Simulation summary

Formula & Space group & Method & Result \\
\hline
BaAgI5Br & P1 & HSE06 & unit cell volume 388.1 Å³; number of formula units Z 1; volume per atom 48.51 Å³ \\
rhodium & - & AM05 & cell volume V (4 atoms) 53.87 Å³ \\
MgAuAs & P63mc & PET-OMAD-S (machine-learned potential) & unit-cell volume (6 atoms) 115.2 Å³ \\
ZrNb2O6 & P21/c & HSE06 & unit cell volume (18 atoms) 216.2 Å³ \\